First-principles data

r²SCAN gives YFe₂GeP in I4mm (uniaxially strained by -2.4% along [110]) a volume of 14.5 Å³ per atom. r2SCAN+rVV10 gives La₃Ge₃Cl₂(010) surface in C2/m (La₃Ge₃Cl₂ termination above La₃Ge₃Cl₂) a surface energy of 1.24 J/m². HSE gives MgIn₈ in I4/mmm a volume of 25.9 Å³ per atom. r²SCAN gives the (321) surface of CsCl-type CsI in Pm-3m a surface energy of 0.14 J/m². r2SCAN+SOC gives MgHgSe2 in Cm (remark: The undoped crystal's own electrons and holes change the coefficient by 10 μV/K or more up to 10¹⁸ per cm³ at 900 K, and the second set's often at heavier doping and lower temperature too. Those values hang on the gap, and on giving electrons and holes the same relaxation time. r2SCAN usually makes a gap too narrow. HSE06 gives these bands a gap of 1.43 eV) a undoped conductivity over relaxation time (600 K) of 0.00024 ×10¹⁸ per Ω m s and a undoped conductivity over relaxation time (900 K) of 0.012 ×10¹⁸ per Ω m s. r2SCAN+rVV10 predicts that Sr₄As₃ in I4̄3d has a mean Bader basin volume (Sr) of 20.4 Å³ and a mean Bader basin volume (As) of 42.4 Å³. r²SCAN predicts that a TaV₂/6H-SiC(0001) Schottky junction has an interface energy of 0.37 J/m². r2SCAN+rVV10 predicts that HfSe₃ in P2₁/m has a mean phonon frequency (Hf) of 126 cm-1 and a mean phonon frequency (Se) of 152 cm-1. r²SCAN predicts that YGaTeO6 in P-31c (at 300 K) has a frequency below which heat is carried in 100 nm grains (50%) of 92 cm-1 and a frequency below which heat is carried in 100 nm grains (90%) of 227 cm-1. r2SCAN+U gives RbVO(PO4) in P212121 (at 600 K) a median speed (heat carriers) of 2.1 km/s. r2SCAN+rVV10 gives the 121Sb Mössbauer spectrum of La3SbN in Cmmm an isomer shift against InSb (Sb) of 1.35 mm/s. SOGGA gives Zr3TaMn8 in R3m (no spin) a density of states within about 0.4 eV of the Fermi level of 1.489 states/eV per atom. SOGGA predicts that TiZn2Si in P4/mmm (-2% biaxial strain in the (001) plane) has a lowest optical phonon at the zone centre (negative if imaginary) of 165.6 cm⁻¹. r2SCAN+rVV10 predicts that Sn₄SbP₂ in R3̄m (remark: metallic, and in good metals electrons carry most of the heat) has a bulk over shear modulus of 1.65, a longitudinal sound speed of 4.02 km/s, a transverse sound speed of 2.33 km/s, a mean sound speed of 2.58 km/s, a Debye temperature of 263 K and a minimum lattice thermal conductivity of 0.57 W/(m K). r²SCAN gives Ti2SnP in R3m a states at the Fermi level of 0.67 per eV per atom. r²SCAN gives MgIrAl₂ in Cmcm a permittivity at 633 nm (ε1) of -9.7 and a permittivity at 633 nm (ε2) of 16. r²SCAN predicts that chalcopyrite ZnGeP₂ in I4̄2d has an electron Frohlich coupling of 0.138, an electron polaron binding of 6.3 meV, an electron polaron mass of 0.38 m_e, a hole Frohlich coupling of 0.132, a hole polaron binding of 6.1 meV and a mean longitudinal polar phonon of 46 meV. r²SCAN predicts that SrSbF7 in P-1 (at 300 K) has a lattice thermal conductivity (a) of 1.2 W/(m K), a lattice thermal conductivity (b) of 0.81 W/(m K) and a lattice thermal conductivity (c) of 0.89 W/(m K). r²SCAN predicts that Cu3Al2(SeO3)6 in P21/c has an energy above hull of 0.0 meV/atom, a cohesive energy of 4.17 eV/atom and a density of 4.51 g/cm³. r²SCAN gives Nb₂SiO₅ in Fdd2 a density of 4.74 g/cm³, an energy above competing phases of 219 meV/atom and a cohesive energy of 6.50 eV/atom. r²SCAN predicts that Ba₄TiSn₃Si₁₂O₃₆ in P312 has a distance to the next valence band of 0.10 eV. r²SCAN predicts that the (Fᵢ + Ge_Ga) complex in GaN has a transition level above valence band (+2/0) of -0.40 eV. r2SCAN+rVV10 predicts that ordered Ba₀.₈Sr₀.₂S in Immm has a mean on site force constant (Ba) of 78 N/m, a mean on site force constant (Sr) of 66 N/m and a mean on site force constant (S) of 65 N/m. PBEsol+DMFT at 600 K with a fixed double counting predicts that LiCr₄Se₅ in I4/m has a magnetic ions' share of the states at the poorer edge of the gap by DMFT, taken as 0 if there is no gap or a wide band sets it of 0.00 % and a mean lasting moment of the Cr atoms by DMFT of 3.85 μB.